First-principles data

BaAg2Sn2 in I4/mmm, dilute As solute by r2SCAN meta-GGA (remark: it replaces Sn; with a chemical potential of -0.35 eV for the replaced atom) → dissolution energy from the elemental solute -0.77 eV
tetragonal CaLaRu₂Sn₂ in P4mm, tetragonal by MACE-MPA-0 (machine-learned potential) (remark: without LO-TO splitting) → maximum zone-center phonon frequency (no LO-TO splitting) 185 cm-1